Computed values

At the HSE06 hybrid DFT level, the scandium-lutetium pair (Sc_Hf–Lu_Hf) in m-HfO2 (remark: the host may rearrange around Lu_Hf–Sc_Hf(+2); the host may rearrange around Lu_Hf–Sc_Hf(+1)) shows a transition level above valence band (+2/+1) of 0.24 eV and a transition level below conduction band (+2/+1) of 5.44 eV.

At the r²SCAN+rVV10 with HSE06 band edges level, interstitial Sr in Ra2SrSe3 (P-3m1) shows a transition level above valence band (+2/+1) of 2.70 eV, a transition level below conduction band (+2/+1) of 0.26 eV, a transition level above valence band (+1/0) of 2.92 eV and a transition level below conduction band (+1/0) of 0.04 eV.